Simulation summary

| compound | space group | case | method | result |
|---|---|---|---|---|
| LiAgRhF6 | P-31c | - | DFT-r2SCAN | on-site magnetic moment m_Ag 0.28 Bohr magnetons; on-site magnetic moment m_Rh 0.35 Bohr magnetons; on-site magnetic moment m_F 0.05 Bohr magnetons |
| CaCo2Ge2 | I4/mmm | (116) surface | DFT-r2SCAN | electron work function 3.82 eV |